With HSE06, we obtain for SiAs (C2/m) a computed Eg (1L) of 2.40 eV.

Calculations on Nb3SeBr3Cl4 (P3m1) with HSE06 yield a computed Eg (1L) of 1.76 eV.

With HSE06, we obtain for NaAs4O6Br (Pnma) a computed Eg (1L) of 4.53 eV.

Calculations on Lu(OH)2Cl (P2_1/m) with HSE06 yield a computed Eg (1L) of 5.73 eV.

With HSE06, we obtain for AsTeAt (P3m1) a computed Eg (1L) of 1.46 eV.

Calculations on Tl2SnTeO6 (P-31c) with r²SCAN+rVV10 yield a computed Eg (1L) of 3.37 eV, a computed smallest direct gap of the isolated layer of 3.65 eV and a computed single-layer band gap including spin-orbit interaction of 3.31 eV.

Calculations on C10H8CdCl2N2 (Pban) with HSE06 yield a computed Eg (1L) of 3.19 eV.

With HSE06, we obtain for vanadium(III) oxychloride (VOCl) (Pmmn) a computed Eg (1L) of 3.07 eV.

With HSE06, we obtain for RbTcO2F4 (P-42_1m) a computed Eg (1L) of 4.25 eV.